{"compound": "orthorhombic lithium metatitanate", "space_group": "#36", "method": "r²SCAN", "cell volume (Z = 4) [Å³]": 264.5}
{"compound": "Au4InSn3", "space_group": "Pmm2", "method": "PBEsol", "unit cell volume [Å³]": 178.0, "number of atoms in the cell": 8, "volume per atom [Å³]": 22.25}
{"compound": "rhombohedral Bi1 In1 Sb2 Se6", "space_group": "#160", "method": "LDA", "unit cell volume (hexagonal axes, 30 atoms) [Å³]": 765.6, "volume per atom [Å³]": 25.52}
{"compound": "La2PN", "space_group": "P4/mmm", "method": "PBE", "unit cell volume (4 atoms) [Å³]": 94.13, "volume per atom [Å³]": 23.53}